Simulation summary

Calculations on rhombohedral Ca4Zn3Sn (R-3m) with r²SCAN yield a formation energy of -0.37 eV/atom.
Calculations on monoclinic Ba2Sb2O5 (P21/c) with r²SCAN yield a rms displacement along one axis at 0 K (Ba) of 0.039 Å, a rms displacement along one axis at 0 K (Sb) of 0.037 Å and a rms displacement along one axis at 0 K (O) of 0.068 Å.
With r²SCAN, we obtain for hexagonal ScAg3Al2 (P63/mmc) (remark: metallic, and in good metals electrons carry most of the heat) a bulk over shear modulus of 2.51, a longitudinal sound speed of 4.73 km/s, a transverse sound speed of 2.41 km/s, a mean sound speed of 2.70 km/s, a Debye temperature of 310 K and a minimum lattice thermal conductivity of 0.79 W/(m K).
With HSE06+D3(BJ), we obtain for orthorhombic MoSnS4 (Pmmn) a density of states within about 0.4 eV of the Fermi level of 0.236 states/eV per atom.
With r²SCAN, we obtain for Ti2TaGe2 (P4/mbm) a resistivity times mean free path along worst axis of 22.6 ×10⁻¹⁶ Ω m².
With r²SCAN, we obtain for rhombohedral Sr3WO6 (R-3) an electronic permittivity of 3.62, an ionic permittivity of 9.33, a refractive index of 1.90, a birefringence of 0.038, a reflectance below the gap of 0.097 and an electronic polarisability of 17.8 Å³ per formula unit.
Calculations on orthorhombic HfZr2N4 (Cmcm) with HSE06 with spin–orbit coupling yield a undoped conductivity over relaxation time (a, 600 K) of 0.0063 ×10¹⁸ per Ω m s, a undoped conductivity over relaxation time (a, 900 K) of 0.12 ×10¹⁸ per Ω m s, a undoped conductivity over relaxation time (b, 600 K) of 0.0034 ×10¹⁸ per Ω m s, a undoped conductivity over relaxation time (b, 900 K) of 0.061 ×10¹⁸ per Ω m s, a undoped conductivity over relaxation time (c, 600 K) of 0.0077 ×10¹⁸ per Ω m s and a undoped conductivity over relaxation time (c, 900 K) of 0.14 ×10¹⁸ per Ω m s.
With PET-MAD-S 1.6 (machine-learned potential), we obtain for orthorhombic HfNbTa2Ge2 (Cmcm) (under 10 GPa) a lowest optical phonon at the zone centre (negative if imaginary) of -63.35 cm⁻¹.
With r²SCAN, we obtain for hexagonal HfPdAl (P-62m) a mean interband ε2 from 800 to 2500 nm of 29.
With PBEsol+DMFT, we obtain for cubic Fe5Si3 (Im-3m) a largest lasting moment of a d shell in the paramagnet of 2.218 μB and a largest instantaneous moment of a d shell of 2.510 μB.
Calculations on K6MnTe4 (P63mc) (at 300 K) with r2SCAN+rVV10 yield a frequency below which heat is carried (50%) of 23 cm-1 and a frequency below which heat is carried (90%) of 63 cm-1.
Calculations on Ta2W2Ru (I4/mmm) with r²SCAN (remark: metallic, and in good metals electrons carry most of the heat) yield an electronic thermal conductivity by Wiedemann Franz at 300 K of 24 W/(m K), a bulk over shear modulus of 2.58, a longitudinal sound speed of 4.99 km/s, a transverse sound speed of 2.52 km/s, a mean sound speed of 2.83 km/s, a Debye temperature of 333 K and a minimum lattice thermal conductivity of 0.87 W/(m K).
Calculations on a neutral In vacancy (site 1 of 4) in In4AlP4Sb (Cm) (30-atom cell, from the pure elements) with GGA-PBEsol (remark: doubtful) yield a formation energy of 3.81 eV.
Calculations on monoclinic C16H17NSi (P21/m) with r²SCAN yield a r2SCAN gap without the coupling of 3.08 eV.
Calculations on RaSiO3 (Pm-3m) with r²SCAN yield a hole mass in the lightest direction of 1.23 mₑ, a hole mass in the heaviest direction of 1.23 mₑ, a distance from the holes' edge to the other spin's of 0.00 eV and a holes' distance to the next band at their edge of 0.00 eV.
Calculations on monoclinic BiGa2Al(BO3)4 (C2) with r²SCAN (remark: signs depend on the cell's orientation) yield a piezoelectric strain coefficient (d14) of 3.4 pC/N, a piezoelectric strain coefficient (d16) of -0.1 pC/N, a piezoelectric strain coefficient (d21) of -4.0 pC/N, a piezoelectric strain coefficient (d22) of 3.3 pC/N, a piezoelectric strain coefficient (d23) of 0.7 pC/N and a piezoelectric strain coefficient (d25) of 2.1 pC/N.
Calculations on the (100) surface plane of monoclinic Mg2Te3O8 (C2/c) (terminated by a half-occupied layer of O, with a half-occupied layer of Te, a half-occupied layer of O and O beneath, from the bulk band edges) with r²SCAN yield a surface electron affinity of 2.19 eV.
Calculations on the (11-20) surface plane of rhombohedral NaSmTe2 (R-3m) (4.5 Å thick film) with HSE (remark: doubtful) yield a theoretical band gap of 1.01 eV.
Calculations on monoclinic CaLa3Ru (Cm) with r²SCAN yield a nearest neighbours (La–Ru) of 2.64 Å, a nearest neighbours (Ca–Ru) of 3.01 Å and a nearest neighbours (Ca–Ca) of 3.94 Å.
Calculations on monoclinic Ca5CdSe6 (C2/m) with r2SCAN+rVV10 yield an electrons per atom (filled shells, Cd 4d) of 10, a band centre from the valence band top (filled shells, Cd 4d) of -7.77 eV, an electrons per atom (filled shells, Se 4p) of 5.4 and a band centre from the valence band top (filled shells, Se 4p) of -1.53 eV.
With r2SCAN+rVV10, we obtain for monoclinic AlNS2Cl6 (P21/m) a volume of 24.9 Å³/atom.
With HSE06+BSE, we obtain for orthorhombic tridymite (SiO2) (C2221) (biaxial ε∥ = +0.8%, (010) plane) a binding energy of the lowest direct exciton of 1.382 eV and a refractive index at 589 nm with excitons of 1.531. When unstrained SiO2 (quartz, P3121) is measured, the refractive index is 1.555 (average index). When unstrained SiO2 (α-quartz, P3121) is measured, the exciton binding energy is 0.6 eV (single crystal, approximate, absorption edge minus first exciton peak).
With r²SCAN, we obtain for Th3MoN6 (Cmc21) an electrons per atom (filled shells, Th 6d) of 1.7, a band centre from the valence band top (filled shells, Th 6d) of -2.58 eV, an electrons per atom (filled shells, Th 5f) of 0.6, a band centre from the valence band top (filled shells, Th 5f) of -1.36 eV, an electrons per atom (filled shells, Mo 4d) of 3.8 and a band centre from the valence band top (filled shells, Mo 4d) of -3.76 eV.
With r²SCAN, we obtain for orthorhombic NdPt (Cmcm) a states at Fermi level with spin-orbit coupling of 0.64 per eV per atom.
Calculations on Ba5Au2 (C2/c) with r²SCAN yield a net spin moment (with spin-orbit coupling) of 0.37 μB per formula unit.
Calculations on monoclinic Ca2Pd6BiSb (C2/m) with r²SCAN yield a permittivity at 633 nm (ε1) of -7.1 and a permittivity at 633 nm (ε2) of 17.
Calculations on NaNdTiO4 (P4/nmm) with r²SCAN yield a formation energy of -3.22 eV/atom.
Calculations on orthorhombic LaIrPtAl5 (Imm2) with r²SCAN yield a field gradient Vzz (La) of 17.5 ×10²¹ V/m², a field gradient's asymmetry (La) of 0.26, a quadrupole coupling size (La) of 86.9 MHz and a highest NQR line (La) of 18.5 MHz.
Calculations on Ba3DyRu2O9 (P63/mmc) with HSE yield an electronic permittivity of 5.59, a refractive index of 2.36, a birefringence of 0.504, a reflectance below the gap of 0.164 and an electronic polarisability of 31.6 Å³ per formula unit.
Calculations on tetragonal Au2CdSnS4 (I-42m) with HSE yield a volume of 24.2 Å³/atom.
With r²SCAN, we obtain for tetragonal Sr2MgCu4Si3 (P-4m2) a mean Bader basin volume (Sr) of 17.7 Å³, a mean Bader basin volume (Mg) of 6.9 Å³, a mean Bader basin volume (Cu) of 18.3 Å³ and a mean Bader basin volume (Si) of 21.7 Å³.
With r²SCAN, we obtain for hexagonal Ba2IrGa3 (P63/mmc) a field gradient Vzz (Ba) of 6.83 ×10²¹ V/m², a field gradient's asymmetry (Ba) of 0.00, a quadrupole coupling size (Ba) of 39.0 MHz, a highest NQR line (Ba) of 19.5 MHz, a field gradient Vzz (Ga) of -10.2 ×10²¹ V/m² and a field gradient's asymmetry (Ga) of 0.63.